Simulation summary

ordered Cs<sub>0.75</sub>Rb<sub>0.25</sub>Te in Pm, No. 6 was studied in LAK (remark: doubtful: it includes the strain energy of another functional's geometry), where its ΔE<sub>mix</sub> vs. Pbam CsTe and Pbam RbTe equals 5.003 meV per atom.